First-principles data

Heusler Co2MnGa [Fm-3m], +1.6% uniaxial strain along [110] by PBEsol -> min. optical phonon freq. at Γ (imag. as negative) 223.1 1/cm
KVCl₃ [P6₃/mmc] by MACE-MPA-0 (machine-learned potential) (remark: not the ground state) -> min. optical phonon freq. at Γ (imag. as negative) 11.58 1/cm
Nb₃Rh [Fm3̄m] by PBEsol -> min. optical phonon freq. at Γ (imag. as negative) 172.7 1/cm
Sr₂BaBN₃ [P4/mmm] by vdW-DF3-opt2 -> min. optical phonon freq. at Γ (imag. as negative) 59.49 1/cm
BiInSe₃ [R3m], 3 GPa by PET-OMat-S+D3(BJ) (machine-learned potential) -> min. optical phonon freq. at Γ (imag. as negative) 52.27 1/cm
SnSi₄C₃Ge₂ [Cm] by PET-OMAD-S (machine-learned potential) -> min. optical phonon freq. at Γ (imag. as negative) 97.26 1/cm
KInS [Cmcm] by r2SCAN -> min. optical phonon freq. at Γ (imag. as negative) 51.34 1/cm
MoSi2-type Cr₂Al, -2% uniaxial strain parallel to [100] by HSE12 -> min. optical phonon freq. at Γ (imag. as negative) 281.8 1/cm
Sc₃AsS₂ [Immm] by HSEsol -> min. optical phonon freq. at Γ (imag. as negative) 126.2 1/cm
Sr3Sc4O9 [R3] by r2SCAN -> min. optical phonon freq. at Γ (imag. as negative) 43.47 1/cm, one-third of the trace of the high-frequency dielectric tensor 4.009, mean long-wavelength refractive index 2.002, refractive index difference n_e − n_o 0.045
BaSrCa₂As₂O [I4mm] by PBEsol -> min. optical phonon freq. at Γ (imag. as negative) 73.87 1/cm
Cd₃SnSe₄ [I4̄2m], +1% uniaxial strain parallel to [100] by MACE-MPA-0 (machine-learned potential) -> min. optical phonon freq. at Γ (imag. as negative) 27.63 1/cm